Crystal  Space group  Functional  Result
Sc6Bi5Te  C2/m  r²SCAN+rVV10  main component Vzz of the EFG tensor at Te 0.13 ×10²¹ V/m²; asymmetry parameter of the electric field gradient at Te 0.81
MgAu2In  Pmmn  r²SCAN  main component Vzz of the EFG tensor at Mg 0.33 ×10²¹ V/m²; asymmetry parameter of the electric field gradient at Mg 0.77; magnitude of e²qQ/h at the Mg site 1.59 MHz; highest nuclear quadrupole resonance frequency of magnesium 0.436 MHz; main component Vzz of the EFG tensor at In 1.45 ×10²¹ V/m²
Ba2OIF  Cmme  r²SCAN+rVV10  main component Vzz of the EFG tensor at F -0.34 ×10²¹ V/m²; asymmetry parameter of the electric field gradient at F 0.56
SrHAt  P4/nmm  r²SCAN+rVV10  main component Vzz of the EFG tensor at Sr 3.57 ×10²¹ V/m²; asymmetry parameter of the electric field gradient at Sr 0.00; magnitude of e²qQ/h at the Sr site 26.3 MHz; highest nuclear quadrupole resonance frequency of strontium 4.38 MHz; main component Vzz of the EFG tensor at H -0.066 ×10²¹ V/m²; asymmetry parameter of the electric field gradient at H 0.00
K2TlAsF6  P1  r²SCAN  main component Vzz of the EFG tensor at Tl -30.8 ×10²¹ V/m²; asymmetry parameter of the electric field gradient at Tl 0.16; main component Vzz of the EFG tensor at As -18.6 ×10²¹ V/m²; asymmetry parameter of the electric field gradient at As 0.02; magnitude of e²qQ/h at the As site 140 MHz; highest nuclear quadrupole resonance frequency of arsenic 70.0 MHz
CuSbF6  P-31c  r²SCAN  main component Vzz of the EFG tensor at Cu -1.25 ×10²¹ V/m²; asymmetry parameter of the electric field gradient at Cu 0.00; magnitude of e²qQ/h at the Cu site 6.63 MHz; highest nuclear quadrupole resonance frequency of copper 3.32 MHz; main component Vzz of the EFG tensor at Sb -1.05 ×10²¹ V/m²; asymmetry parameter of the electric field gradient at Sb 0.00
CuZn2MnSe4  I-42m  r²SCAN  main component Vzz of the EFG tensor at Se -2.34 ×10²¹ V/m²; asymmetry parameter of the electric field gradient at Se 0.70
Ba2ZnF7  C2/c  r²SCAN  main component Vzz of the EFG tensor at Ba 9.14 ×10²¹ V/m²; asymmetry parameter of the electric field gradient at Ba 0.32; magnitude of e²qQ/h at the Ba site 52.1 MHz; highest nuclear quadrupole resonance frequency of barium 26.5 MHz; main component Vzz of the EFG tensor at Zn -0.98 ×10²¹ V/m²; asymmetry parameter of the electric field gradient at Zn 0.88